Simulation summary

When KMoO3F in P21/m is calculated with hybrid DFT (HSE06), the unit cell volume is 194.9 Å³ and the number of formula units Z is 2. We ran DFT-PBEsol on Mg2CdZn3Se6 in P3m1, #156 and found that its unit-cell volume is 294.0 Å³, its number of atoms in the cell is 12 and its volume per atom is 24.50 Å³. We ran DFT-PBEsol on V2RhAuNi8 in P-4m2, #115 and found that its volume of the unit cell (12 atoms) is 138.6 Å³ and its volume per atom is 11.55 Å³. We ran DFT-PBEsol on Ti6AlPb in P-6m2, #187 and found that its cell volume V is 136.4 Å³ and its number of formula units Z is 1. When Cr3B4 in Immm, #71 is calculated with DFT-PBEsol, the unit cell volume is 108.9 Å³, the number of atoms in the cell is 14 and the volume per atom is 7.780 Å³. When ordered Mg0.25Cd0.75O in P3m1, #156 is calculated with DFT-PBEsol, the unit-cell volume (8 atoms) is 121.8 Å³ and the volume per atom is 15.22 Å³. We ran MACE-MPA-0 (machine-learned potential) on MnO in P42/mmc, #131 (remark: not the ground state) and found that its cell volume (Z = 2) is 54.50 Å³ and its volume per atom is 13.63 Å³. We ran r²SCAN+rVV10 on Sb10S3 in R-3m, #166 and found that its cell volume (hexagonal axes, 39 atoms) is 1101 Å³. We ran DFT (r2SCAN) on Hf2Au2Sn in P42/mnm, #136 and found that its conventional cell volume (Z = 4) is 400.8 Å³. When Ta4Pd in I4/mmm, #139 is calculated with hybrid DFT (HSE06), the unit cell volume (Z = 2) is 174.2 Å³. We ran PET-MAD-S 1.6 (machine-learned potential) on B4N3As in P3m1, #156 and found that its unit-cell volume is 59.96 Å³ and its number of atoms in the cell is 8. We ran DFT (LDA) on RhMn in Pm-3m, #221 and found that its cell volume (Z = 1) is 25.76 Å³ and its volume per atom is 12.88 Å³. When CdHgSe2 in P-4m2 is calculated with PET-OMAD-S (machine-learned potential), the unit cell volume is 113.8 Å³, the number of formula units Z is 1 and the volume per atom is 28.46 Å³. We ran MACE-MPA-0 (machine-learned potential) on Mg3Zn2CdS3Se3 in Cm, #8 and found that its unit cell volume is 587.9 Å³ and its number of atoms in the cell is 24. We ran DFT (r2SCAN) on CuCrZrS4 in Cm, #8 and found that its unit cell volume (Z = 2) is 276.4 Å³. We ran DFT (r2SCAN) on Al5Zn in P-6m2 and found that its unit cell volume (6 atoms) is 94.82 Å³.